r2SCAN meta-GGA predicts that AlB2As2Sb (space group P3m1) has a cell volume V of 109.7 Å³, a number of atoms in the cell of 6 and a volume per atom of 18.28 Å³.
PET-OMat-S (machine-learned potential) gives pyrargyrite Ag3SbS3 a unit-cell volume (hexagonal axes, Z = 6) of 990.7 Å³.
optB86b-vdW gives tetragonal U3Si a volume of the unit cell of 304.3 Å³, a number of atoms in the cell of 16 and a volume per atom of 19.02 Å³.
r2SCAN meta-GGA gives tetragonal Mo-Co-Fe compound MoCoFe2 (space group No. 123) (remark: doubtful) a unit-cell volume (Z = 1) of 48.44 Å³.
r2SCAN meta-GGA predicts that orthorhombic BaSn2S5 (barium tin sulfide) (space group No. 56) has a cell volume (Z = 4) of 833.0 Å³.
r2SCAN meta-GGA gives monoclinic Ba4CuN3 (barium copper nitride) (space group No. 10) a unit-cell volume of 1310 Å³ and a number of formula units Z of 6.
r2SCANh gives monoclinic ordered Sr0.125Ca0.875Ge2O5 (space group No. 8) a unit cell volume (128 atoms) of 1388 Å³ and a volume per atom of 10.84 Å³.
GGA-PBEsol predicts that trigonal Ta4NbVC3 (tantalum niobium vanadium carbide) (space group No. 156) has a unit cell volume of 118.7 Å³ and a number of atoms in the cell of 9.
r2SCAN+rVV10 predicts that Ba3Ga2O5Br2 (space group I4/mmm) has a unit cell volume of 430.8 Å³ and a number of formula units Z of 2.
GGA-PBEsol gives rhombohedral V-Bi compound V3Bi2 (space group No. 166) a cell volume V (hexagonal axes, 30 atoms) of 556.4 Å³ and a volume per atom of 18.55 Å³.
MS-B86bl predicts that tetragonal MgRh2CoC (magnesium rhodium cobalt carbide) (space group No. 123) has a unit cell volume of 61.93 Å³, a number of formula units Z of 1 and a volume per atom of 12.39 Å³.
GGA-PBEsol gives monoclinic AgGaTe2 (silver gallium telluride) (space group No. 5) a volume of the unit cell of 239.5 Å³ and a number of formula units Z of 2.
GGA-PBEsol predicts that tetragonal HgZn3Se4 (mercury zinc selenide) (space group No. 115) has a volume of the unit cell of 191.4 Å³ and a number of formula units Z of 1.
GGA-PBE gives tetragonal KRbSeBr6 (space group No. 119) a unit cell volume (18 atoms) of 625.4 Å³ and a volume per atom of 34.75 Å³.
r2SCAN meta-GGA gives tetragonal Yb-Au compound Yb5Au3 (space group No. 140) a volume of the unit cell of 828.8 Å³ and a number of atoms in the cell of 32.
r2SCAN meta-GGA predicts that Cs4H2FBr (space group Pmmm) has a unit cell volume of 289.6 Å³, a number of atoms in the cell of 8 and a volume per atom of 36.19 Å³.
GGA-PBEsol gives hexagonal Nb4ZnSnC2 (niobium zinc tin carbide) (space group No. 187) a volume of the unit cell of 119.0 Å³ and a number of atoms in the cell of 8.
r2SCAN+rVV10 predicts that monoclinic LiSbSe2 (space group No. 15) has a conventional cell volume (16 atoms) of 376.6 Å³ and a volume per atom of 23.54 Å³.
MACE-MPA-0 (machine-learned potential) gives rhombohedral GdYO2 (gadolinium yttrium oxide) (space group No. 160) a volume of the unit cell (hexagonal axes) of 230.8 Å³, a number of atoms in the cell of 12 and a volume per atom of 19.23 Å³.
GGA-PBEsol predicts that cubic Cu6SnTeS8 (space group No. 216) has a volume of the conventional unit cell (Z = 4) of 1197 Å³ and a volume per atom of 18.70 Å³.
GGA-PBEsol predicts that β-quartz SiO2 has a unit cell volume of 124.5 Å³ and a number of atoms in the cell of 9.
PET-MAD-S 1.6 (machine-learned potential) gives rhombohedral Sr-Pd-Cu compound Sr2PdCu (space group No. 160) a volume of the conventional unit cell (hexagonal axes) of 387.3 Å³ and a number of formula units Z of 3.
PET-OMAD-S (machine-learned potential) gives monoclinic Mg-Ir-Zn compound Mg2IrZn2 (space group No. 15) a unit-cell volume (20 atoms) of 306.6 Å³.
r2SCAN meta-GGA gives tetragonal K2CdGeO4 (space group No. 121) a unit cell volume of 273.0 Å³ and a number of atoms in the cell of 16.
PET-OMat-S (machine-learned potential) predicts that MgNb2B6 (space group P6/mmm) has a cell volume V of 83.74 Å³ and a number of formula units Z of 1.
r2SCAN meta-GGA gives half-Heusler TiPtSn (space group No. 216) a unit-cell volume of 237.0 Å³ and a number of atoms in the cell of 12.
r2SCAN+rVV10 gives orthorhombic LiVWS4 (lithium vanadium tungsten sulfide) (space group No. 51) a conventional cell volume of 228.3 Å³ and a number of atoms in the cell of 14.
rev-vdW-DF2 predicts that trigonal MgGe2SnTe5 (space group No. 156) has a conventional cell volume (9 atoms) of 256.3 Å³.
DFT-LDA gives rhombohedral NiBr2 (nickel bromide) (space group No. 166) a volume of the unit cell (hexagonal axes) of 196.4 Å³ and a number of formula units Z of 3.
GGA-PBE gives beta′-CuZn a unit cell volume (2 atoms) of 26.20 Å³.
PBE+U gives orthorhombic MgAg2FeF7 (magnesium silver iron fluoride) (space group No. 46) a unit-cell volume (44 atoms) of 609.4 Å³ and a volume per atom of 13.85 Å³.
MS0 predicts that tetragonal HfCu2Si2 (hafnium copper silicide) (space group No. 139) has a volume of the unit cell of 138.0 Å³ and a number of atoms in the cell of 10.